When CuAgGe2Te4 (space group Fmm2) is calculated with r2SCAN+rVV10, the 4d-projected electron count per Ag site in the occupied bands is 9.9, the occupied Ag 4d band center relative to the Fermi level is -4.26 eV, the 3d-projected electron count per Cu site in the occupied bands is 9.8, the occupied Cu 3d band center relative to the Fermi level is -2.45 eV, the 4s-projected electron count per Ge site in the occupied bands is 1.6 and the occupied Ge 4s band center relative to the Fermi level is -8.60 eV. When PdPt2Cu (space group R-3m) is calculated with DFT-r2SCAN, the 4d-projected electron count per Pd site in the occupied bands is 9.3, the occupied Pd 4d band center relative to the Fermi level is -2.58 eV, the 5d-projected electron count per Pt site in the occupied bands is 9.0, the occupied Pt 5d band center relative to the Fermi level is -3.30 eV, the 3d-projected electron count per Cu site in the occupied bands is 9.8 and the occupied Cu 3d band center relative to the Fermi level is -2.29 eV. When W2Ti4C3P3 (space group C2/c) is calculated with DFT-r2SCAN, the 3d-projected electron count per Ti site in the occupied bands is 2.9, the occupied Ti 3d band center relative to the Fermi level is -3.23 eV, the 5d-projected electron count per W site in the occupied bands is 4.9, the occupied W 5d band center relative to the Fermi level is -4.16 eV, the 2p-projected electron count per C site in the occupied bands is 3.3 and the occupied C 2p band center relative to the Fermi level is -4.56 eV. We ran DFT-r2SCAN on Pr2Mn3Cu9P7 (space group P-6) and found that its 3p-projected electron count per P site in the occupied bands is 4.2 and its occupied P 3p band center relative to the Fermi level is -4.58 eV. When Hf4ZnGa10Al (space group P4mm) is calculated with DFT-r2SCAN, the 4p-projected electron count per Ga site in the occupied bands is 2.1, the occupied Ga 4p band center relative to the Fermi level is -4.05 eV, the 3p-projected electron count per Al site in the occupied bands is 1.9 and the occupied Al 3p band center relative to the Fermi level is -4.42 eV. When Sn3Pd2RhYLa2 (space group Amm2) is calculated with DFT-r2SCAN, the 5p-projected electron count per Sn site in the occupied bands is 2.8 and the occupied Sn 5p band center relative to the Fermi level is -2.51 eV. We ran DFT-r2SCAN on RbAu5 (space group P6/mmm) and found that its 4p-projected electron count per Rb site in the occupied bands is 6.0, its occupied Rb 4p band center relative to the Fermi level is -11.61 eV, its 5d-projected electron count per Au site in the occupied bands is 9.8 and its occupied Au 5d band center relative to the Fermi level is -4.27 eV. When GaSc4S3 (space group I4/mmm) is calculated with DFT-r2SCAN, the 3d-projected electron count per Sc site in the occupied bands is 1.9, the occupied Sc 3d band center relative to the Fermi level is -3.01 eV, the 4s-projected electron count per Ga site in the occupied bands is 1.3, the occupied Ga 4s band center relative to the Fermi level is -6.44 eV, the 4p-projected electron count per Ga site in the occupied bands is 2.7 and the occupied Ga 4p band center relative to the Fermi level is -1.57 eV. When Co2Sc3Si4 (space group C2/m) is calculated with DFT-r2SCAN, the 3d-projected electron count per Sc site in the occupied bands is 2.0, the occupied Sc 3d band center relative to the Fermi level is -2.25 eV, the 3d-projected electron count per Co site in the occupied bands is 8.0, the occupied Co 3d band center relative to the Fermi level is -2.12 eV, the 3p-projected electron count per Si site in the occupied bands is 3.1 and the occupied Si 3p band center relative to the Fermi level is -3.53 eV. When CaY3Rh8 (space group R3m) is calculated with DFT-r2SCAN, the 4d-projected electron count per Y site in the occupied bands is 2.0, the occupied Y 4d band center relative to the Fermi level is -2.51 eV, the 4d-projected electron count per Rh site in the occupied bands is 8.3 and the occupied Rh 4d band center relative to the Fermi level is -2.47 eV. We ran DFT-r2SCAN on Cu6BaSi2 (space group P4/mmm) and found that its 5p-projected electron count per Ba site in the occupied bands is 6.0, its occupied Ba 5p band center relative to the Fermi level is -13.49 eV, its 3d-projected electron count per Cu site in the occupied bands is 9.8, its occupied Cu 3d band center relative to the Fermi level is -3.17 eV, its 3p-projected electron count per Si site in the occupied bands is 3.6 and its occupied Si 3p band center relative to the Fermi level is -2.72 eV. When PbNiMo2O8 (space group P-3m1) is calculated with r2SCAN+U, the 6s-projected electron count per Pb site in the occupied bands is 1.9, the DOS-weighted average of E − E_VBM over occupied Pb 6s states is -5.41 eV, the 6p-projected electron count per Pb site in the occupied bands is 0.7, the DOS-weighted average of E − E_VBM over occupied Pb 6p states is -3.33 eV, the 3d-projected electron count per Ni site in the occupied bands is 8.1 and the DOS-weighted average of E − E_VBM over occupied Ni 3d states is -2.09 eV.